DFT results

At the HSE level, a substitutional carbon impurity at the silicon site (C_Si) in amorphous O-Al-Si (25 at.% Al and 12.5 at.% Si, balance O) (remark: this method missed its lab check; a learned potential made the glass; HSE06 spreads holes too much in silica; only 2 of 6 sites gave a value) shows a std. dev. over sites, vertical level vs. VBM, +1 → 0 of 0.01 eV.
At the HSE level, B on Ga's site in amorphous InGaZnO4 (remark: this method missed its lab check; a learned potential made the glass; only 3 of 6 sites gave a value) shows a std. dev. over sites, vertical level vs. VBM, +1 → 0 of 0.20 eV.
At the HSE level, a substitutional antimony impurity at the niobium site (Sb_Nb) in amorphous O-Nb (28.6 at.% Nb, balance O) (remark: this method missed its lab check; a learned potential made the glass; only 3 of 6 sites gave a value) shows a std. dev. over sites, vertical level vs. VBM, +1 → 0 of 0.10 eV.
At the HSE level, F on O's site in amorphous TeO2 (remark: this method missed its lab check; a learned potential made the glass; only 2 of 6 sites gave a value) shows a std. dev. over sites, vertical level vs. VBM, -1 → 0 of 0.25 eV.
According to HSE, a substitutional nitrogen impurity at the oxygen site (N_O) in amorphous O-Sr-Ti (20 at.% Sr and 20 at.% Ti, balance O) (remark: this method missed its lab check; a learned potential made the glass; often inside a band) has a std. dev. over sites, vertical level vs. VBM, 0 → +1 of 0.36 eV.
At the HSE level, a substitutional cobalt impurity at the aluminum site (Co_Al) in amorphous O-La-Al (20 at.% La and 20 at.% Al, balance O) (remark: this method missed its lab check; a learned potential made the glass; only 2 of 6 sites gave a value) shows a std. dev. over sites, vertical level vs. VBM, -1 → -2 of 0.01 eV.
According to HSE, a substitutional gallium impurity at the yttrium site (Ga_Y) in amorphous O-Y (40 at.% Y, balance O) (remark: this method missed its lab check; a learned potential made the glass) has a std. dev. over sites, vertical level vs. VBM, -1 → 0 of 0.48 eV, a std. dev. over sites, vertical level vs. VBM, -1 → -2 of 0.38 eV and a std. dev. over sites, vertical level vs. VBM, -2 → -1 of 0.22 eV.
According to HSE, a chlorine interstitial (Cl_i) in amorphous O-Hf-Si-N (18.2 at.% Hf, 18.2 at.% Si and 18.2 at.% N, balance O) (remark: this method missed its lab check in oxides; a learned potential made the glass) has a std. dev. over sites, vertical level vs. VBM, 0 → -1 of 0.33 eV.
According to HSE, interstitial oxygen (O_i) in amorphous O-In (40 at.% In, balance O) (remark: this method missed its lab check; a learned potential made the glass) has a std. dev. over sites, vertical level vs. VBM, -2 → -1 of 0.15 eV.
According to HSE, a substitutional antimony impurity at the silicon site (Sb_Si) in amorphous O-Si-N (36.4 at.% Si and 18.2 at.% N, balance O) (remark: this method missed its lab check in oxides; a learned potential made the glass; HSE06 spreads holes too much in silica; only 3 of 6 sites gave a value) has a std. dev. over sites, vertical level vs. VBM, -1 → 0 of 0.25 eV.
According to HSE, a substitutional vanadium impurity at the silicon site in amorphous Si-N-O (40 at.% N and 20 at.% O, balance Si) (remark: this method missed its lab check in oxides; a learned potential made the glass; only 2 of 6 sites gave a value) has a std. dev. over sites, vertical level vs. VBM, 0 → +1 of 0.29 eV.
At the HSE level, a substitutional zinc impurity at the aluminum site (Zn_Al) in amorphous O-Al-Hf (25 at.% Al and 12.5 at.% Hf, balance O) (remark: this method missed its lab check; a learned potential made the glass) shows a std. dev. over sites, vertical level vs. VBM, 0 → -1 of 0.21 eV.